At the r2SCAN+rVV10 level, CdGa4Sb4S (R3m) shows a modulus of elasticity in shear of 31 GPa and a Young's modulus E of 78 GPa.

According to DFT (PBEsol), ZrCo4Ge2 (P42/mnm) has a modulus of elasticity in shear of 86 GPa and a Young's modulus E of 226 GPa.